First-principles data

Calculations on LiRu2O4 in Pnma with r2SCAN yield a D(E_F) of 0.33 per eV per atom.
Calculations on LuB4 in P4/mbm with r2SCAN yield a D(E_F) of 0.087 per eV per atom.
Calculations on Cu2Si in Cm with r2SCAN yield a D(E_F) of 0.25 per eV per atom.
With r2SCAN, we obtain for CaPtAu2Ga4 in R-3m a D(E_F) of 0.36 per eV per atom.
With r2SCAN, we obtain for WNb₄Ta₄ in #139 a D(E_F) of 1.13 per eV per atom.
With r2SCAN, we obtain for RuNi₁₄Co in #38 a D(E_F) of 1.06 per eV per atom.
Calculations on Lu2FeC4 in Ibam with r2SCAN yield a D(E_F) of 0.018 per eV per atom.
With r2SCAN, we obtain for AlCa in #59 a D(E_F) of 0.46 per eV per atom.